| Formula | Space group | Method | Result |
|---|---|---|---|
| GeSi4C5 | I-4 | PBEsol | volume of the unit cell 212.9 Å³; number of formula units Z 2; volume per atom 10.64 Å³ |
| Cd3SnS2Se2 | Cmmm | HSE06 | volume of the unit cell (16 atoms) 363.0 Å³; volume per atom 22.69 Å³ |
| Cs2Ba2Te3 | I2_13 | r2SCAN+rVV10 | volume of the unit cell 1219 Å³; number of atoms in the cell 28 |
| TlBa6Lu2Ta3O18 | I4/m | r2SCAN | volume of the unit cell 891.0 Å³; number of formula units Z 2 |
| Ac2HfN2Se2 | I4/mmm | r2SCAN | volume of the unit cell (Z = 2) 300.4 Å³ |
| Na3LiMn2O6 | P-31m | PBE+U | volume of the unit cell (12 atoms) 124.4 Å³ |
| Al2PAs | P-4m2 | PBEsol | volume of the unit cell (8 atoms) 173.3 Å³ |
| HfZr3C3N | R3m | PET-OMAD-S (machine-learned potential) | volume of the unit cell (hexagonal axes) 297.0 Å³; number of atoms in the cell 24 |
| Sb2Se2Te | R3m | PBE+D3(BJ) | volume of the unit cell (hexagonal axes, Z = 3) 417.8 Å³; volume per atom 27.85 Å³ |
| Cs3KAu2O | Immm | r2SCAN | volume of the unit cell 551.9 Å³; number of atoms in the cell 14 |
| LaRuSi2 | Cmcm | PET-OMat-S (machine-learned potential) | volume of the unit cell (16 atoms) 313.6 Å³; volume per atom 19.60 Å³ |
| ZnAl2GeN4 | I-42m | PBEsol | volume of the unit cell (Z = 2) 173.9 Å³; volume per atom 10.87 Å³ |